Task: estimate the AM05 result for monoclinic CdNa2S2Se2Si in C2, #5.
Answer: cell volume 358.7 Å³ and number of atoms in the cell 16

Q: What does r2SCAN give for rhombohedral AuHf2O12P3 in R-3c, #167?
A: The cell volume (hexagonal axes, 108 atoms) is 1543 Å³.

Q: What does HSE06 give for trigonal Cu2Mg3Si2Zn in P3m1, #156?
A: The cell volume is 133.5 Å³, the number of formula units Z is 1 and the volume per atom is 16.68 Å³.

Q: What does r2SCAN+rVV10 give for PtCu2Al2 in I-42d?
A: The cell volume (20 atoms) is 331.6 Å³.

Q: What does SevenNet-0+D3(BJ) (machine-learned potential) give for rhombohedral BaO4Sb2 in R-3m, #166?
A: The cell volume (hexagonal axes) is 409.2 Å³, the number of formula units Z is 3 and the volume per atom is 19.48 Å³.

Q: What does AM05 give for BaYAu2 in P4/mmm?
A: The cell volume (Z = 1) is 104.4 Å³ and the volume per atom is 26.09 Å³.

Q: What does PBE give for CsRbSnBr6 in F-43m?
A: The cell volume (36 atoms) is 1377 Å³.

Q: What does HSE06 give for monoclinic O4SbSc in P21/c, #14?
A: The cell volume is 276.5 Å³ and the number of formula units Z is 4.

Task: estimate the PBE result for InCuO in P-42m.
Answer: cell volume 215.4 Å³ and number of atoms in the cell 12

Task: estimate the rigid-ion Morse (force field) result for rhombohedral MgO in R3m, #160.
Answer: cell volume (hexagonal axes) 218.0 Å³ and number of atoms in the cell 18

Task: estimate the PBEsol result for Hf2TaIrO8 in Cmm2.
Answer: cell volume (24 atoms) 284.8 Å³

Q: What does r2SCAN+D3(BJ) give for rhombohedral ClSbSe in R3m, #160?
A: The cell volume (hexagonal axes) is 254.4 Å³, the number of formula units Z is 3 and the volume per atom is 28.27 Å³.

Task: estimate the r2SCAN+U result for orthorhombic AlMoO4 in Cmmm, #65.
Answer: cell volume (Z = 2) 120.0 Å³

Q: What does MACE-MPA-0 (machine-learned potential) give for tetragonal La2O2Pd in I4/mmm, #139?
A: The cell volume is 206.5 Å³, the number of atoms in the cell is 10 and the volume per atom is 20.65 Å³.

Task: estimate the r2SCAN result for orthorhombic AlCo6Sc5 in Cmmm, #65.
Answer: cell volume 353.5 Å³ and number of atoms in the cell 24

Task: estimate the LDA result for Hf4O in Pm-3m.
Answer: cell volume (5 atoms) 85.52 Å³ and volume per atom 17.10 Å³

Task: estimate the r2SCAN result for cubic FeSi in Fm-3m, #225 (remark: not the ground state; doubtful).
Answer: cell volume 111.6 Å³, number of formula units Z 4 and volume per atom 13.94 Å³

Q: What does r2SCAN+rVV10 give for monoclinic C6H14N8NiO2 in P21/c, #14?
A: The cell volume (62 atoms) is 528.4 Å³.

Q: What does PBEsol give for tetragonal CMo2 in I4/mcm, #140?
A: The cell volume (12 atoms) is 138.2 Å³.

Q: What does PBE give for Ta3S4 in P63/m?
A: The cell volume is 270.7 Å³, the number of atoms in the cell is 14 and the volume per atom is 19.34 Å³.

Q: What does r2SCAN give for tetragonal Pt3Sc2Zn in P4/nmm, #129?
A: The cell volume is 197.3 Å³, the number of formula units Z is 2 and the volume per atom is 16.44 Å³.

Q: What does r2SCANh give for IrTa7Nb7ReO40 in Cm?
A: The cell volume (Z = 2) is 1986 Å³ and the volume per atom is 17.73 Å³.

Q: What does r2SCAN+rVV10 give for TaNb3P4 in C2?
A: The cell volume is 255.1 Å³ and the number of formula units Z is 2.

Task: estimate the r2SCAN result for monoclinic CoTe4Ti2 in C2/m, #12.
Answer: cell volume (Z = 2) 313.9 Å³

Task: estimate the r2SCAN result for trigonal HfN2Zn in P3m1, #156.
Answer: cell volume 48.20 Å³, number of formula units Z 1 and volume per atom 12.05 Å³

Q: What does rVV10 give for monoclinic B2O6U in C2/c, #15?
A: The cell volume is 464.0 Å³, the number of formula units Z is 4 and the volume per atom is 12.89 Å³.

Q: What does r2SCAN give for orthorhombic Al4MnTh2 in Cmcm, #63?
A: The cell volume (Z = 4) is 623.3 Å³ and the volume per atom is 22.26 Å³.

Task: estimate the r2SCAN result for orthorhombic Ba2MoN3 in Cmce, #64.
Answer: cell volume (48 atoms) 945.1 Å³

Q: What does optB88-vdW give for rhombohedral IrV3Zr2 in R-3m, #166?
A: The cell volume (hexagonal axes, 18 atoms) is 298.7 Å³.

Q: What does PBEsol give for W3Ta in Pm-3n?
A: The cell volume (Z = 2) is 131.5 Å³.

Q: What does r2SCAN give for half-Heusler AsLiMg?
A: The cell volume (12 atoms) is 233.4 Å³.

Q: What does PBEsol give for tetragonal GaN5Sc4 in I-4m2, #119?
A: The cell volume is 273.0 Å³ and the number of formula units Z is 2.